First-principles data

1. ZnAgHf(10-10) (P-62m), 13.4 Å film: BEEF-vdW (remark: doubtful: it includes the strain energy of another functional's geometry) specific surface energy 1.42 J/m^2
2. BaTiO3 (C2221), Mg substituting for Ba (site 1 of 2), 1 in 6: r²SCAN (remark: doubtful: the result may have an error that comes from the set-up or the analysis) average distance from the impurity site to the 12 nearest atoms 2.702 Å